Calculated properties

At the DFT (r2SCAN) level, AgBe2AlO4 (P-3m1) shows a unit cell volume of 69.28 Å³ and a number of formula units Z of 1.